formula, symmetry, case, method, remark, electron effective mass m* [m0]
LiMnScCl6, "P-31c, trigonal", -, r2SCAN+U, -, 5.20
LiBaScP2, "I-4m2, tetragonal", -, TASK, -, 0.54
ilmenite-type ZnTiO3, R-3, +3% biaxial strain in the (0001) plane, r2SCAN, doubtful, 3.07
WSTe, "Pm, monoclinic", "ultrathin sheet, 1 layer", HSE06+D3, -, 0.38